* NaLiLaBiSe₄ [Pm], m/n superlattice, m = 2, n = 2: GGA-PBEsol direction-averaged hole mass m_h (harmonic mean) 0.390 mₑ
* ordered BaAl₀.₅Ga₀.₅SnH [P3m1], uniaxial strain ∥ [0001]: +2.25%: GGA-PBEsol direction-averaged hole mass m_h (harmonic mean) 0.147 mₑ, E_strain 1.332 meV atom⁻¹, σ_uniaxial (tensile > 0) 0.921 GPa